Simulation summary

| Compound | Symmetry | System | Functional | Remark | Result |
|---|---|---|---|---|---|
| Zr3NbAg2 | P4/mmm | - | r²SCAN | - | V/N 20.3 Å^3/atom |
| Ge1 Ni1 Y2(010) surface | P21/m | 4.1-Å-thick slab | r²SCAN | - | surface energy 1.32 J/m² |
| BaYCo2O5 | Pmma | (012) surface, ending in half a plane of O over 2 O, 2 O, Co, Ba2Y2Co2, Co, 2 O, 2 O, 2 O and 2 O | r²SCAN | - | tensile surface stress τ averaged over in-plane directions 1.4 N/m |
| O2 Pb1 Rb2 | P-1 | - | r2SCAN+rVV10 | - | energy above the hull (EAH) 0.0 meV/atom; cohesive energy of the solid 3.50 eV per atom; theoretical density 5.59 g/cm3; formation enthalpy with spin-orbit coupling -1.379 eV per atom |
| Cr1 Mn1 Sb2 | P-3m1 | - | r²SCAN | - | magnitude of the Cr spin magnetic moment with spin-orbit coupling 3.40 Bohr magnetons; magnitude of the Mn spin magnetic moment with spin-orbit coupling 3.95 Bohr magnetons; magnitude of the Sb spin magnetic moment with spin-orbit coupling 0.21 Bohr magnetons; net spin magnetisation including spin-orbit coupling 7.07 μB per formula unit |
| Sr2Ga2Si2PN5 | P1 | - | r2SCAN+SOC | - | effective mass of electrons 0.41 mₑ |
| Cs2 I4 O11 | P63 | - | r2SCAN shifted to the HSE06 gap | - | direct-transition absorption onset at α = 1 × 10⁴ cm⁻¹ 4.27 eV; calculated absorption threshold measured from the band-gap energy 0.05 eV; direct-transition absorption onset at α = 10 × 10⁴ cm⁻¹ 4.78 eV; direct-transition absorption coefficient α(589 nm) 0.00 per μm; ideal PCE at 0.5 μm absorber thickness (direct transitions only) 0.0 % |
| Mn9 Nb2 Ta1 | R-3m | - | r²SCAN | - | Drude plasma frequency 1.20 eV; RMS Fermi velocity 1.01 ×10⁵ m/s; resistivity–mean free path product (ρλ) 38.1 ×10⁻¹⁶ Ω m²; minimum plasma frequency 1.09 eV; maximum plasma energy ħω_p 1.26 eV; electrical resistivity times electron mean free path (ρ·λ) for transport along the best axis 36.3 ×10⁻¹⁶ Ω m² |
| TlSbF4 | C2 | -2% biaxial strain in the (001) plane | HSE06 | - | calculated band gap E_g 5.42 eV |
| LiNbO3-type ZnGeO3 | - | substitutional lithium impurity at the zinc site | DD-RSH-CAM | further charges may be stable | transition level (+1/-1) above E_v 1.26 eV; transition level (+1/-1) below E_c 3.70 eV |
| proustite Ag3AsS3 | - | p-type transport | HSE06 with spin–orbit coupling | - | (PF/τ)_max (300 K) 3.3 ×10¹⁰ W/(m K² s); (PF/τ)_max (600 K) 8.9 ×10¹⁰ W/(m K² s); (PF/τ)_max (900 K) 16 ×10¹⁰ W/(m K² s) |
| Y2NiGe2 | C2/m | - | r²SCAN | - | Ni magnetic moment 0.04 Bohr magnetons |